First-principles data

Calculations on ordered K1.5Na0.5Po (space group Ibam) with r²SCAN+rVV10 yield a field gradient Vzz (Na) of -0.37 ×10²¹ V/m², a field gradient's asymmetry (Na) of 0.86, a quadrupole coupling size (Na) of 0.938 MHz, a highest NQR line (Na) of 0.523 MHz, a field gradient Vzz (Po) of 14.3 ×10²¹ V/m² and a field gradient's asymmetry (Po) of 0.60.